{"formula": "Fe7W6 (mu, R-3m, hexagonal axes, 39 atoms per cell)", "source": "measured", "unit cell volume [Å³]": 502}